DFT results

Calculations on electrons in CaB<sub>2</sub>O(OH)<sub>6</sub>·2H<sub>2</sub>O in P-1 with r²SCAN + spin-orbit coupling yield a Seebeck coefficient α for a doping density of 1e+18/cm³ at 300 K of -418 uV/K, a Seebeck coefficient α for a doping density of 1e+19/cm³ at 300 K of -226 uV/K and a Seebeck coefficient α for a doping density of 1e+20/cm³ at 300 K of -76 uV/K.

With HSE06 + spin-orbit coupling, we obtain for holes in SnTe<sub>2</sub>S<sub>6</sub> in C2/m a Seebeck coefficient α for a doping density of 1e+18/cm³ at 300 K of 658 uV/K, a Seebeck coefficient α for a doping density of 1e+19/cm³ at 300 K of 460 uV/K, a Seebeck coefficient α for a doping density of 1e+20/cm³ at 300 K of 262 uV/K and a Seebeck coefficient α for a doping density of 1e+21/cm³ at 300 K of 81 uV/K.

With r²SCAN + spin-orbit coupling, we obtain for electrons in Mg<sub>2</sub>Ir<sub>5</sub>B<sub>2</sub>As in P4/mbm (remark: The undoped crystal's own electrons and holes change the coefficient by 10 μV/K or more up to 10²¹ per cm³ at 300 K, up to 10²¹ at 600 K and up to 10²¹ at 900 K, and the second set's often at heavier doping and lower temperature too. Those values hang on the overlap, and on giving electrons and holes the same relaxation time. r2SCAN can close a real gap) a Seebeck coefficient α for a doping density of 1e+18/cm³ at 300 K of -3 uV/K, a Seebeck coefficient α for a doping density of 1e+19/cm³ at 300 K of -3 uV/K, a Seebeck coefficient α for a doping density of 1e+20/cm³ at 300 K of -3 uV/K and a Seebeck coefficient α for a doping density of 1e+21/cm³ at 300 K of -3 uV/K.

With r²SCAN + spin-orbit coupling, we obtain for holes in IrPTe in Pbca (remark: The undoped crystal's own electrons and holes change the coefficient by 10 μV/K or more up to 10¹⁸ per cm³ at 900 K, and the second set's often at heavier doping and lower temperature too. Those values hang on the gap, and on giving electrons and holes the same relaxation time. r2SCAN usually makes a gap too narrow. HSE06 gives these bands a gap of 1.54 eV) a Seebeck coefficient α for a doping density of 1e+18/cm³ at 300 K of 552 uV/K, a Seebeck coefficient α for a doping density of 1e+19/cm³ at 300 K of 356 uV/K, a Seebeck coefficient α for a doping density of 1e+20/cm³ at 300 K of 176 uV/K and a Seebeck coefficient α for a doping density of 1e+21/cm³ at 300 K of 50 uV/K.

Calculations on electrons in Ba<sub>2</sub>BiScO<sub>6</sub> in Fm-3m with r²SCAN + spin-orbit coupling yield a Seebeck coefficient α for a doping density of 1e+18/cm³ at 300 K of -513 uV/K, a Seebeck coefficient α for a doping density of 1e+19/cm³ at 300 K of -317 uV/K, a Seebeck coefficient α for a doping density of 1e+20/cm³ at 300 K of -141 uV/K and a Seebeck coefficient α for a doping density of 1e+21/cm³ at 300 K of -41 uV/K.

With HSE06 + spin-orbit coupling, we obtain for electrons in delafossite CuScO2 in R-3m a Seebeck coefficient α for a doping density of 1e+18/cm³ at 300 K of -570 uV/K, a Seebeck coefficient α for a doping density of 1e+19/cm³ at 300 K of -373 uV/K, a Seebeck coefficient α for a doping density of 1e+20/cm³ at 300 K of -187 uV/K and a Seebeck coefficient α for a doping density of 1e+21/cm³ at 300 K of -63 uV/K.

Calculations on electrons in Sr<sub>2</sub>P<sub>2</sub>Se<sub>6</sub> in P2<sub>1</sub>/c with HSE06 + spin-orbit coupling yield a Seebeck coefficient α for a doping density of 1e+18/cm³ at 300 K of -625 uV/K, a Seebeck coefficient α for a doping density of 1e+19/cm³ at 300 K of -427 uV/K, a Seebeck coefficient α for a doping density of 1e+20/cm³ at 300 K of -232 uV/K and a Seebeck coefficient α for a doping density of 1e+21/cm³ at 300 K of -76 uV/K.

With HSE06 + spin-orbit coupling, we obtain for electrons in AuInSnSe<sub>3</sub> in Cmcm a Seebeck coefficient α for a doping density of 1e+18/cm³ at 300 K of -474 uV/K, a Seebeck coefficient α for a doping density of 1e+19/cm³ at 300 K of -280 uV/K, a Seebeck coefficient α for a doping density of 1e+20/cm³ at 300 K of -118 uV/K and a Seebeck coefficient α for a doping density of 1e+21/cm³ at 300 K of -29 uV/K.

With r²SCAN + spin-orbit coupling, we obtain for electrons in YTe<sub>2</sub> in P4/nmm (remark: The undoped crystal's own electrons and holes change the coefficient by 10 μV/K or more up to 10²¹ per cm³ at 300 K, up to 10²¹ at 600 K and up to 10²¹ at 900 K, and the second set's often at heavier doping and lower temperature too. Those values, of which some even have their sign reversed, hang on the overlap, and on giving electrons and holes the same relaxation time. r2SCAN can close a real gap) a Seebeck coefficient α for a doping density of 1e+18/cm³ at 300 K of 1 uV/K, a Seebeck coefficient α for a doping density of 1e+19/cm³ at 300 K of 1 uV/K, a Seebeck coefficient α for a doping density of 1e+20/cm³ at 300 K of 1 uV/K and a Seebeck coefficient α for a doping density of 1e+21/cm³ at 300 K of 1 uV/K.

With HSE06 + spin-orbit coupling, we obtain for electrons in WGe2 in Pnma a Seebeck coefficient α for a doping density of 1e+18/cm³ at 300 K of 4 uV/K, a Seebeck coefficient α for a doping density of 1e+19/cm³ at 300 K of 4 uV/K, a Seebeck coefficient α for a doping density of 1e+20/cm³ at 300 K of 1 uV/K and a Seebeck coefficient α for a doping density of 1e+21/cm³ at 300 K of -23 uV/K.

Calculations on holes in n = 3 Ruddlesden–Popper Sr<sub>4</sub>Ti<sub>3</sub>O<sub>10</sub> with HSE06 + spin-orbit coupling yield a Seebeck coefficient α for a doping density of 1e+18/cm³ at 300 K of 678 uV/K, a Seebeck coefficient α for a doping density of 1e+19/cm³ at 300 K of 481 uV/K, a Seebeck coefficient α for a doping density of 1e+20/cm³ at 300 K of 294 uV/K and a Seebeck coefficient α for a doping density of 1e+21/cm³ at 300 K of 149 uV/K.

With HSE06 + spin-orbit coupling, we obtain for electrons in K<sub>4</sub>CdAs<sub>2</sub> in R-3m a Seebeck coefficient α for a doping density of 1e+18/cm³ at 300 K of -319 uV/K, a Seebeck coefficient α for a doping density of 1e+19/cm³ at 300 K of -140 uV/K and a Seebeck coefficient α for a doping density of 1e+20/cm³ at 300 K of -38 uV/K.

Calculations on electrons in SrTiGeO<sub>5</sub> in P2<sub>1</sub>/c with r²SCAN + spin-orbit coupling yield a Seebeck coefficient α for a doping density of 1e+18/cm³ at 300 K of -563 uV/K, a Seebeck coefficient α for a doping density of 1e+19/cm³ at 300 K of -368 uV/K, a Seebeck coefficient α for a doping density of 1e+20/cm³ at 300 K of -192 uV/K and a Seebeck coefficient α for a doping density of 1e+21/cm³ at 300 K of -79 uV/K.

With HSE06 + spin-orbit coupling, we obtain for electrons in magnesium fluoride (MgF<sub>2</sub>) in Pbcn a Seebeck coefficient α for a doping density of 1e+18/cm³ at 300 K of -412 uV/K, a Seebeck coefficient α for a doping density of 1e+19/cm³ at 300 K of -220 uV/K and a Seebeck coefficient α for a doping density of 1e+20/cm³ at 300 K of -72 uV/K.

Calculations on electrons in orthorhombic KCdF3 in Pnma with HSE06 + spin-orbit coupling yield a Seebeck coefficient α for a doping density of 1e+18/cm³ at 300 K of -403 uV/K, a Seebeck coefficient α for a doping density of 1e+19/cm³ at 300 K of -212 uV/K and a Seebeck coefficient α for a doping density of 1e+20/cm³ at 300 K of -67 uV/K.

Calculations on electrons in C2H4N8O2Rb2 in P21/c with HSE06 + spin-orbit coupling (remark: The electrons are so heavy that they may hop rather than move in bands, which the calculation assumes) yield a Seebeck coefficient α for a doping density of 1e+18/cm³ at 300 K of -687 uV/K, a Seebeck coefficient α for a doping density of 1e+19/cm³ at 300 K of -489 uV/K, a Seebeck coefficient α for a doping density of 1e+20/cm³ at 300 K of -293 uV/K and a Seebeck coefficient α for a doping density of 1e+21/cm³ at 300 K of -107 uV/K.

Calculations on electrons in calcium tantalum oxynitride (CaTaO<sub>2</sub>N) in Pmc2<sub>1</sub> with HSE06 + spin-orbit coupling yield a Seebeck coefficient α for a doping density of 1e+18/cm³ at 300 K of -454 uV/K, a Seebeck coefficient α for a doping density of 1e+19/cm³ at 300 K of -261 uV/K, a Seebeck coefficient α for a doping density of 1e+20/cm³ at 300 K of -112 uV/K and a Seebeck coefficient α for a doping density of 1e+21/cm³ at 300 K of -69 uV/K.

Calculations on electrons in LaY2TaO7 in Cmcm with HSE06 + spin-orbit coupling yield a Seebeck coefficient α for a doping density of 1e+18/cm³ at 300 K of -603 uV/K, a Seebeck coefficient α for a doping density of 1e+19/cm³ at 300 K of -407 uV/K, a Seebeck coefficient α for a doping density of 1e+20/cm³ at 300 K of -225 uV/K and a Seebeck coefficient α for a doping density of 1e+21/cm³ at 300 K of -68 uV/K.

With HSE06 + spin-orbit coupling, we obtain for holes in the valence band of SnCuLa3Se7 in P63 a Seebeck coefficient α for a doping density of 1e+18/cm³ at 300 K of 529 uV/K, a Seebeck coefficient α for a doping density of 1e+19/cm³ at 300 K of 332 uV/K, a Seebeck coefficient α for a doping density of 1e+20/cm³ at 300 K of 148 uV/K and a Seebeck coefficient α for a doping density of 1e+21/cm³ at 300 K of 31 uV/K.

With HSE06 + spin-orbit coupling, we obtain for electrons in NbSeBr3 in P2/c a Seebeck coefficient α for a doping density of 1e+18/cm³ at 300 K of -584 uV/K, a Seebeck coefficient α for a doping density of 1e+19/cm³ at 300 K of -388 uV/K, a Seebeck coefficient α for a doping density of 1e+20/cm³ at 300 K of -204 uV/K and a Seebeck coefficient α for a doping density of 1e+21/cm³ at 300 K of -64 uV/K.

With r²SCAN + spin-orbit coupling, we obtain for electrons in Cs6OCl4 in R-3c a Seebeck coefficient α for a doping density of 1e+18/cm³ at 300 K of -384 uV/K, a Seebeck coefficient α for a doping density of 1e+19/cm³ at 300 K of -195 uV/K and a Seebeck coefficient α for a doping density of 1e+20/cm³ at 300 K of -60 uV/K.

Calculations on holes in Hf<sub>2</sub>ZrNi<sub>4</sub>Sb<sub>4</sub> in I-42m with r²SCAN + spin-orbit coupling (remark: The undoped crystal's own electrons and holes change the coefficient by 10 μV/K or more up to 10¹⁸ per cm³ at 600 K and up to 10¹⁹ at 900 K, and the second set's often at heavier doping and lower temperature too. Those values, of which some even have their sign reversed, hang on the gap, and on giving electrons and holes the same relaxation time. HSE06 gives these bands a gap of 0.87 eV) yield a Seebeck coefficient α for a doping density of 1e+18/cm³ at 300 K of 629 uV/K, a Seebeck coefficient α for a doping density of 1e+19/cm³ at 300 K of 431 uV/K, a Seebeck coefficient α for a doping density of 1e+20/cm³ at 300 K of 241 uV/K and a Seebeck coefficient α for a doping density of 1e+21/cm³ at 300 K of 86 uV/K.

With r²SCAN + spin-orbit coupling, we obtain for electrons in monoclinic gallium oxide a Seebeck coefficient α for a doping density of 1e+18/cm³ at 300 K of -322 uV/K, a Seebeck coefficient α for a doping density of 1e+19/cm³ at 300 K of -143 uV/K and a Seebeck coefficient α for a doping density of 1e+20/cm³ at 300 K of -38 uV/K.

With HSE06 + spin-orbit coupling, we obtain for holes in Ba<sub>4</sub>PdO<sub>6</sub> in R-3c a Seebeck coefficient α for a doping density of 1e+18/cm³ at 300 K of 534 uV/K, a Seebeck coefficient α for a doping density of 1e+19/cm³ at 300 K of 337 uV/K, a Seebeck coefficient α for a doping density of 1e+20/cm³ at 300 K of 154 uV/K and a Seebeck coefficient α for a doping density of 1e+21/cm³ at 300 K of 53 uV/K.